First-principles data

Compound  Space group  Functional  Volume of the unit cell [Å³]  Number of formula units Z
MgIn₃₀TcSe₄₀S₈  P1  r2SCAN+rVV10  1995  1
AgBSSe  I2₁2₁2₁  r²SCAN  280.6  4